Calculated properties

compound	space group	method	molar heat capacity at constant volume at 50 K [J/(mol K)]	molar heat capacity at constant volume at 100 K [J/(mol K)]	molar heat capacity at constant volume at 200 K [J/(mol K)]	molar heat capacity at constant volume at 298 K [J/(mol K)]	molar heat capacity at constant volume at 600 K [J/(mol K)]	molar heat capacity at constant volume at 1000 K [J/(mol K)]
Li7 Nb1 O6	R3	r²SCAN	14	66	182	249	318	337
H6 K2 O10 Se1 Te1	C2/c	r²SCAN	78	146	236	296	390	434